DFT results

Q: What does r2SCAN meta-GGA give for WMo2Mn5B2 [No. 127]?
A: The hull distance is 197 meV atom⁻¹, the cohesion energy is 4.83 eV atom⁻¹, the total DOS at the Fermi energy is 0.64 per eV per atom, the unenhanced Sommerfeld coefficient γ is 15.0 mJ/(mol K²), the mass density is 9.58 g cm⁻³ and the SOC-corrected formation energy is -0.051 eV atom⁻¹.

Q: What does DFT (PBEsol) give for Sr2HgGe [No. 225]?
A: The lowest zone-centre optic mode frequency (negative when imaginary) is 58.16 cm⁻¹, the orientation-averaged linear thermal expansion coefficient αL(300 K) is 17.81 ×10⁻⁶ K⁻¹, the Gruneisen gamma at 300 K is 1.436, the isobaric heat capacity at 300 K is 100.32 J/(mol K) and the S at 298.15 K is 195.72 J/(mol K).

Q: What does r2SCAN meta-GGA give for Sc3Ir4Al8 [No. 225]?
A: The hull distance is 0.0 meV atom⁻¹, the cohesion energy is 5.60 eV atom⁻¹, the total DOS at the Fermi energy is 0.47 per eV per atom, the unenhanced Sommerfeld coefficient γ is 16.7 mJ/(mol K²), the mass density is 7.91 g cm⁻³ and the SOC-corrected formation energy is -0.979 eV atom⁻¹.

Q: What does r2SCAN meta-GGA give for beta-cadmium oxalate (CdC2O4)?
A: The vibrational entropy S_vib at T = 50 K is 12.6 J/(mol K), the vibrational entropy S_vib at T = 100 K is 39.9 J/(mol K), the vibrational entropy S_vib at T = 200 K is 88.2 J/(mol K), the vibrational entropy S_vib at T = 298 K is 127.4 J/(mol K), the vibrational entropy S_vib at T = 600 K is 214.2 J/(mol K) and the vibrational entropy S_vib at T = 1000 K is 291.2 J/(mol K).

Task: estimate the r2SCAN meta-GGA result for Ag2AuZn [No. 139].
Answer: hull distance 11 meV atom⁻¹, cohesion energy 2.77 eV atom⁻¹, total DOS at the Fermi energy 0.28 per eV per atom, unenhanced Sommerfeld coefficient γ 2.60 mJ/(mol K²), mass density 12.06 g cm⁻³ and SOC-corrected formation energy -0.119 eV atom⁻¹

Q: What does PBEsol+DMFT give for ScRh2Si [No. 139]?
A: The coefficient of the T-linear term in the electronic heat capacity is 2.756 mJ/(mol K²).

Q: What does PBEsol+DMFT give for MgTi2Sn [No. 123]?
A: The coefficient of the T-linear term in the electronic heat capacity is 14.380 mJ/(mol K²).

Q: What does r2SCAN+U give for Ca2V3O8 [No. 12]?
A: The CV at 50 K is 25 J/(mol K), the CV at 100 K is 86 J/(mol K), the CV at 200 K is 188 J/(mol K), the CV at 298 K is 243 J/(mol K), the CV at 600 K is 299 J/(mol K) and the CV at 1000 K is 315 J/(mol K).